{"formula": "cubic Fe₂CoIr", "sg": "Fm-3m", "xc": "PBE", "net magnetisation [μB per formula unit]": 8.62}
{"formula": "cubic NiInCr₄Se₈", "sg": "F-43m", "xc": "r2SCAN", "net moment [μB/formula unit]": 0.00}
{"formula": "monoclinic Y₆RuSe₅", "sg": "C2/m", "xc": "HSE06", "M_tot per f.u. [μ_B]": 2.00}
{"formula": "Heusler Co₂FeGe", "sg": "Fm-3m", "xc": "r2SCAN", "M_tot per f.u. [μ_B]": 6.0}
{"formula": "HfScMn4Al8", "sg": "P4/mmm", "xc": "r2SCAN", "remark": "another spin order may be lower", "magnetic moment per formula unit [μB]": 9.44}
{"formula": "Hf4RhN2", "sg": "I4/mmm", "xc": "PBEsol", "magnetic moment [μB per formula unit]": 0.00}
{"formula": "La2SiAs3", "sg": "Ibam", "xc": "r2SCAN", "total spin moment per formula unit [μB]": 0.00}
{"formula": "monoclinic Mg₄HgS₅", "sg": "C2/m", "xc": "r2SCAN+rVV10", "net magnetic moment [μB per formula unit]": 0.00}